crystal & symmetry & functional & result \\
\hline
trigonal Sn$_{2}$LaBaGe$_{2}$ & P$\bar{3}$m1, trigonal & GGA-PBEsol & volume of the unit cell 171.5 Å³; number of atoms in the cell 6; volume per atom 28.58 Å³ \\
monoclinic FeWP$_{2}$O$_{8}$ & P2$_{1}$/m, monoclinic & r²SCAN+U & volume of the unit cell (24 atoms) 288.2 Å³ \\